1. Ga2Al4Sb3As3 [P3m1]: GGA-PBEsol D_calc 4.489 g/cm3, mean distance to the closest neighbouring atom 2.522 Å, cell length a 4.165 Å, cell length c 20.62 Å, mean Sb-site bond distance (CN = 4) 2.617 Å
2. Ta2B [I4/mcm], (100) surface plane, terminated by Ta over B: r²SCAN surface energy 4.14 J m⁻²
3. Sr2Pd4GeBi3 [P-4m2]: r²SCAN real permittivity ε′ at 633 nm -7.8, ε2 at 633 nm 7.5
4. Ni3Si in contact with Si (100), with Ca segregated at the interface: r²SCAN areal energy density of the interface 0.38 J m⁻²
5. Ag2CuAlSe4 [I-4], neutral vacant Ag site (VAg) (site 1 of 2), 32-atom host supercell: r²SCAN density of states within about 0.4 eV of the Fermi energy 0.689 states/eV per atom
6. La2YO3 [P-3m1]: phonons alone in r2SCAN, at 300 K electronic mean free path ℓ at room temperature from r²SCAN, with any spin–orbit coupling correction included 2.8 nm, phonon contribution to the electrical resistivity at room temperature at the r2SCAN level, with any spin-orbit coupling (SOC) correction included 49.72 μΩ-cm
7. HfTaCo [P4/mbm], (101) surface plane, spin-restricted: r²SCAN surface energy 2.42 J m⁻²
8. IrSeSO8 [Cm]: r2SCAN+D3(BJ) magnetic moment per atom 0.09 μB/atom
9. CsCe2Br6 [P-31m]: r2SCAN+U CBM effective mass 8.80 m₀
10. YbCu4Cd [F-43m]: r²SCAN nearest-neighbour Cu–Cu distance 2.51 Å, Cu–Cd nearest-neighbor distance 2.95 Å, Yb–Cu nearest-neighbor distance 2.96 Å
11. layered perovskite NaYTiO4 [Pbcm], (211) surface plane, terminated by O (out of Na2O) over 2 Na (out of Na2O) and 2 O, from the bulk band edges: HSE CBM depth below vacuum 2.59 eV
12. K3Tm2BiSe6 [C2/m]: r2SCAN+rVV10 average volume per atom 28.4 Å³ per atom